Computed values

tetragonal NbW2 (I4/mmm)
functional: DFT (PBE)
unit cell volume (Z = 2): 100.2 Å³
volume per atom: 16.70 Å³

FePO4 (P2)
functional: DFT (r2SCAN)
unit cell volume (72 atoms): 1780 Å³

monoclinic GeMoS3 (P21/m)
functional: DFT (PBEsol)
unit cell volume (10 atoms): 180.2 Å³

monoclinic ordered Sn2ZnS1.5Se1.5 (C2/m)
functional: DFT (r2SCAN)
conventional cell volume (24 atoms): 564.5 Å³

rhombohedral CuIn (R-3m)
functional: PBE+D3(BJ)
unit-cell volume (hexagonal axes, Z = 3): 105.4 Å³

CoRhO4 (P2/m)
functional: DFT (r2SCAN)
conventional cell volume (6 atoms): 56.52 Å³

tetragonal In2TiZnN (P4/mmm)
functional: DFT (r2SCAN)
volume of the unit cell: 88.49 Å³
number of formula units Z: 1

trigonal Pb2Ga2S5 (P-3m1)
functional: rev-vdW-DF2
unit-cell volume: 196.7 Å³
number of atoms in the cell: 9

rhombohedral InGa2Al2N5 (R3m)
functional: DFT (PBEsol)
unit cell volume (hexagonal axes): 353.8 Å³
number of formula units Z: 3

TlNbF3 (Pm-3m)
functional: DFT (r2SCAN)
volume of the conventional unit cell (5 atoms): 83.65 Å³

Ni3InGeS2 (R-3m)
functional: DFT (r2SCAN)
conventional cell volume (hexagonal axes, Z = 3): 315.2 Å³

tetragonal BaNi2Si2 (I4/mmm)
functional: DFT (r2SCAN)
unit-cell volume: 194.6 Å³
number of atoms in the cell: 10

2H-Ge
functional: SevenNet-l3i5+D3(BJ) (machine-learned potential)
cell volume: 92.44 Å³
number of atoms in the cell: 4
volume per atom: 23.11 Å³

Co2NiIr2Al5 (Cm)
functional: DFT (r2SCAN)
conventional cell volume (20 atoms): 249.7 Å³

tetragonal Ba2SrMnSO5 (I4mm)
functional: DFT (PBEsol)
unit cell volume: 348.6 Å³
number of atoms in the cell: 20
volume per atom: 17.43 Å³

orthorhombic Ta3W2Si3 (Imm2)
functional: DFT (PBEsol)
cell volume V: 249.8 Å³
number of atoms in the cell: 16